First-principles data

Q: What does AM05 give for NiGe2 in Fm-3m?
A: The mean atomic volume is 15.2 A^3/atom.

Q: What does r2SCAN give for Pt2Rh8Fe in C2/m?
A: The calculated band gap including spin-orbit coupling is 0.00 eV.